| Formula | Space group | Method | Remark | Result |
|---|---|---|---|---|
| MgB12 | Fm-3m, #225 | DFT (r2SCAN) | - | bulk modulus 209 GPa |
| ordered Ba0.5Sr0.5Ga | P4/mmm, #123 | DFT (r2SCAN) | - | Ba 5p orbital occupancy per atom 5.9; band center ε_5p − EF of occupied Ba states -14.07 eV; Ga 4s orbital occupancy per atom 1.7; band center ε_4s − EF of occupied Ga states -5.62 eV; Ga 4p orbital occupancy per atom 2.6; band center ε_4p − EF of occupied Ga states -1.07 eV |
| Mo2RuNiSi2 | F-43m, #216 | SOGGA11 | doubtful: it includes the strain energy of another functional's geometry | energy per atom referenced to the R3m atomic arrangement -2.010 meV/atom |
| NbSe2 | R3m, #160 | r²SCAN+rVV10 | - | exfoliation energy per unit area 22.3 meV Å⁻²; exfoliation energy per atom 78 meV/atom; ionisation energy I of the free-standing layer 5.60 eV; monolayer electron affinity χ 5.52 eV |